WOsSi (space group Cmcm) was studied in r²SCAN, where its magnetic moment per formula unit equals 0.00 μB.
Within r²SCAN, LaPd2VO6 (space group Pnma) is found to have a magnetic moment per formula unit of 0.00 μB.